- Al5As3Se3 (space group Pmm2): full matrix elements in PBEsol, on HSE06's bands full-matrix-element electron mobility 190 cm²/(V s), hole mobility calculated with full matrix elements 9 cm²/(V s)
- BiMgAu (space group No. 156): MACE-MPA-0 (machine-learned potential) (remark: without LO-TO splitting) ω_max(Γ) 216 cm⁻¹
- Ag3ThBr2Cl6 (space group C2/m): r2SCAN+rVV10 average volume per atom 26.4 A^3/atom
- ordered Mg0.5Hg0.5O (space group No. 166): DFT-r2SCAN formation energy relative to the convex hull 0.0 meV per atom, crystal binding energy relative to isolated atoms 3.65 eV/atom, ρ 8.00 g/cc, ΔH_f (incl. SOC) -1.705 eV/atom
- Hf4CP2N (space group No. 164): DFT-r2SCAN bulk modulus B_0 196 GPa
- RbCsHCl (space group No. 160), -0.8% (0001) biaxial strain: DFT (LDA) lowest optical-branch frequency at the BZ center (negative for an imaginary mode) 58.24 cm⁻¹
- Al3Ga3N5As (space group No. 156): DFT-PBEsol (remark: without LO-TO splitting) ω_max(Γ) 734 cm⁻¹
- Na2Pu2O7 (space group C2/m): DFT-r2SCAN net magnetization 0.36 Bohr magnetons per atom
- Ga2SrBaSe5 (space group No. 29): DFT-r2SCAN ρ 4.97 g/cc, E_hull (compound itself excluded from the hull) 28 meV per atom, crystal binding energy relative to isolated atoms 3.96 eV/atom
- Be2AuPt3 (space group No. 123): DFT-r2SCAN reflectance (λ = 450 nm) 52 %, reflectance (λ = 550 nm) 60 %, reflectance (λ = 633 nm) 64 %, reflectance (λ = 650 nm) 65 %
- Hf4Cu2S (space group C2/m): DFT-r2SCAN distance between nearest copper atoms 2.44 Å, distance between the nearest hafnium and sulfur atoms 2.47 Å
- NiTeSe2 (space group No. 4): r2SCAN+rVV10 distance between the nearest nickel and selenium atoms 2.26 Å, distance between the nearest nickel and tellurium atoms 2.43 Å
- VP2O7 (space group No. 2): DFT-r2SCAN (remark: the magnetic order is undecided) largest atomic magnetic moment 0.82 μ_B, magnetic polarization J 0.09 T, magnetic energy difference ΔE = E_other − E_FM (lowest-energy other order) 1 meV per magnetic atom
- InCu3 (space group No. 139), fixed Cu3Al cell: DFT-r2SCAN density of states within about 0.2 eV of the Fermi energy 0.266 states/eV per atom, average v_F 12.08 10⁵ m/s
- Zr4GeSi (space group P4/mcc), (001) surface, ending in half a plane of GeSi over 4 Zr: DFT-r2SCAN specific surface energy 2.05 J/m2
- InB3N2As2 (space group No. 25): rev-vdW-DF2 (remark: doubtful: the gap is so narrow that the bands may be inverted) hole conductivity effective mass (directional harmonic mean) 0.212 m0